DFT results

| compound | symmetry | theory | remark | result |
|---|---|---|---|---|
| ScSb3STe5 | R3m | optB88-vdW | - | conventional cell volume (hexagonal axes) 930.7 Å³; number of atoms in the cell 30; volume per atom 31.02 Å³ |
| Ba3Mn2O5 | C2/m | r²SCAN+U | - | conventional cell volume (20 atoms) 345.2 Å³ |
| cubic perovskite TlNiF3 | - | PBEsol | - | conventional cell volume (Z = 1) 66.34 Å³ |
| OsIn2 | Fddd | PET-OMAD-S (machine-learned potential) | - | conventional cell volume 433.7 Å³; number of atoms in the cell 24; volume per atom 18.07 Å³ |
| potassium metaniobate | Pm-3m | LDA | - | conventional cell volume 61.80 Å³; number of atoms in the cell 5 |
| BaMn2Sn2 | I4/mmm | PET-OMat-S (machine-learned potential) | - | conventional cell volume 265.4 Å³; number of atoms in the cell 10 |
| Ti2VO4 | Imma | r²SCAN+U | - | conventional cell volume 308.3 Å³; number of atoms in the cell 28; volume per atom 11.01 Å³ |
| Cs4Cu5Al3F24 | C2/m | r²SCAN+U | - | conventional cell volume (Z = 2) 1042 Å³; volume per atom 14.47 Å³ |
| In3TaO6 | P312 | r2SCAN | - | conventional cell volume 172.6 Å³; number of atoms in the cell 10 |
| Hf2Zr2GaSi | C2 | OFR2 | - | conventional cell volume 229.1 Å³; number of formula units Z 2; volume per atom 19.09 Å³ |
| Co2Al5 | P6_3/mmc | PBEsol | - | conventional cell volume 376.8 Å³; number of formula units Z 4 |
| TaCo3 | P6_3/mmc | r2SCAN | - | conventional cell volume (8 atoms) 93.37 Å³; volume per atom 11.67 Å³ |
| CaZn4Al2Ge2 | P4/mmm | r2SCAN | - | conventional cell volume 156.7 Å³; number of atoms in the cell 9 |
| PdCu3 | Cmcm | r²SCAN+SOC | - | conventional cell volume 199.3 Å³; number of atoms in the cell 16 |
| SrMnSb2 | P4/nmm | PBEsol | not the ground state | conventional cell volume (Z = 2) 209.1 Å³; volume per atom 26.13 Å³ |
| Mn5B3 | I4/mcm | r2SCAN | - | conventional cell volume (Z = 4) 292.5 Å³ |
| LiAg3Cl4 | I-42m | PBEsol | - | conventional cell volume (Z = 2) 386.0 Å³ |
| Li3Sb | Fm-3m | SevenNet-0 (machine-learned potential) | - | conventional cell volume (16 atoms) 280.3 Å³; volume per atom 17.52 Å³ |
| C15b ZrNi5 | - | HSE06+D3 | - | conventional cell volume 285.6 Å³; number of atoms in the cell 24 |
| Ag2ZnGeTe4 | I-42m | PET-OMat-S (machine-learned potential) | - | conventional cell volume (Z = 2) 505.7 Å³ |
| titanium monosulphide | P6_3/mmc | PBE | - | conventional cell volume (Z = 2) 59.51 Å³ |
| defect chalcopyrite HgGa2S4 | I-4 | revTPSS | - | conventional cell volume 321.3 Å³; number of atoms in the cell 14 |
| coesite (silicon(IV) oxide) | C2/c | PET-OMAD-S (machine-learned potential) | - | conventional cell volume 556.8 Å³; number of formula units Z 16; volume per atom 11.60 Å³ |
| arsenic dioxide | Im-3m | HSE06+D3(BJ) | - | conventional cell volume 374.9 Å³; number of atoms in the cell 36 |